{"compound": "magnesium gallium sulfide", "space_group": "No. 164", "method": "r2SCAN+rVV10", "unit-cell volume [Å³]": 144.5, "number of formula units Z": 1, "volume per atom [Å³]": 20.64}
{"compound": "MoWP₂Br₂", "space_group": "No. 187", "method": "PBE+D3(BJ)", "unit-cell volume [Å³]": 107.7, "number of atoms in the cell": 6}
{"compound": "Bi₂SSe₂", "space_group": "No. 160", "method": "HSE06+D3(BJ)", "unit-cell volume (hexagonal axes) [Å³]": 396.1, "number of atoms in the cell": 15, "volume per atom [Å³]": 26.40}
{"compound": "Hg₆SeSTe₄", "space_group": "No. 21", "method": "DFT (PBE)", "unit-cell volume [Å³]": 817.8, "number of atoms in the cell": 24}